Calculated properties

[DFT-PBEsol] GaAl2As3 [C222]: calculated smallest direct gap = 1.234 eV
[DFT (r2SCAN)] Y7ScO12 [No. 15], at 600 K: frequency below which heat is carried (50%) = 68 cm-1, frequency below which heat is carried (90%) = 141 cm-1